Simulation summary

Compound; Space group; Functional; Remark; Result
ZnIn2Ga9; #123; r2SCAN; -; cell volume V (Z = 1) 233.6 Å³
Li2MgTi9O20; #6; r2SCAN; -; "cell volume V 359.4 Å³; number of atoms in the cell 32; volume per atom 11.23 Å³"
layered Cs3Sb2I9; -; vdW-DF-cx; -; "cell volume V (Z = 1) 625.1 Å³; volume per atom 44.65 Å³"
Sr2NiRhO6; #148; r2SCAN+U; -; "cell volume V (hexagonal axes, Z = 3) 360.3 Å³; volume per atom 12.01 Å³"
ReMn5Pt2; #38; MACE-MPA-0 (machine-learned potential); -; cell volume V (16 atoms) 218.1 Å³
TaMo3Ga2C2; #156; r2SCAN; -; cell volume V (Z = 1) 108.0 Å³
orthorhombic SiS2; Ibam; r2SCAN+D3(BJ); -; "cell volume V 291.2 Å³; number of atoms in the cell 12"
IrCo5Ni; #63; PBEsol; -; cell volume V (28 atoms) 306.8 Å³
ErZrRu2; #123; PBEsol; -; "cell volume V 70.20 Å³; number of formula units Z 1; volume per atom 17.55 Å³"
gamma-TiCu; -; EAM (force field); -; "cell volume V (Z = 2) 59.39 Å³; volume per atom 14.85 Å³"
Sn4Te2S3Se3; #156; rVV10; -; "cell volume V 328.5 Å³; number of atoms in the cell 12"
Pu2RuHg; #123; PBE; -; "cell volume V 180.5 Å³; number of formula units Z 2"
TiCu6Al6; #71; PET-OMat-S (machine-learned potential); -; cell volume V (Z = 2) 360.3 Å³
Y2MoO2; #139; PBEsol; not the ground state; cell volume V (Z = 2) 182.5 Å³
half-Heusler TiCoSb; F-43m; PBE; -; "cell volume V 204.3 Å³; number of atoms in the cell 12"
K4Na2PAs; P-6m2; HSE06; -; "cell volume V 252.6 Å³; number of formula units Z 1"
NaSr4SnSe3S; #59; r2SCAN; -; "cell volume V 2427 Å³; number of atoms in the cell 80; volume per atom 30.34 Å³"
PdCu4; #87; MEAM (force field); -; cell volume V (Z = 2) 119.5 Å³
CsCaN3O6; R3; r2SCAN; -; cell volume V (hexagonal axes, 33 atoms) 507.4 Å³
Hf4Al2CN; P-3m1; PBEsol; -; "cell volume V (Z = 1) 126.6 Å³; volume per atom 15.82 Å³"
ScInAl4N6; Cm; CHGNet 0.3.0+D3(BJ) (machine-learned potential); -; "cell volume V 280.7 Å³; number of atoms in the cell 24"
BaMnPtO6; #149; CHGNet 0.3.0 (machine-learned potential); -; "cell volume V 137.5 Å³; number of atoms in the cell 9"
ZrVAs2; #186; SevenNet-l3i5 (machine-learned potential); not the ground state; "cell volume V 148.9 Å³; number of formula units Z 2"
EuYSi4N7; P63mc; r2SCAN; -; "cell volume V 306.8 Å³; number of formula units Z 2"
TiMnCoPt; #47; r2SCAN; doubtful: it relaxed to a cell whose proportions differ from the given one's by over 8%; "cell volume V 55.63 Å³; number of formula units Z 1"
CsCl-type LaZn; #221; WC; -; "cell volume V 50.27 Å³; number of formula units Z 1"
Cs2Au2ICl5; #25; r2SCAN; -; "cell volume V (20 atoms) 656.8 Å³; volume per atom 32.84 Å³"
Nb5N4; P31m; r2SCAN+rVV10; -; "cell volume V 631.3 Å³; number of formula units Z 6"
U2Re2C3; #12; r2SCAN; -; "cell volume V (Z = 2) 194.5 Å³; volume per atom 13.89 Å³"
AgIn4F12; #139; r2SCAN; -; "cell volume V 559.3 Å³; number of formula units Z 2"
WMo3; #65; LDA; -; "cell volume V 122.1 Å³; number of atoms in the cell 8; volume per atom 15.26 Å³"
BaSrRuPbO6; I-4; MACE-MPA-0 (machine-learned potential); -; cell volume V (Z = 2) 305.9 Å³